Computed values

At the r2SCAN+rVV10 with HSE06 band edges level, H_i in tetragonal CuAlBr4 in P-42c, #112 shows a number of unpaired electrons in the +1 charge state of 0.00, a number of unpaired electrons in the 0 charge state of 1 and a number of unpaired electrons in the -1 charge state of 0.00.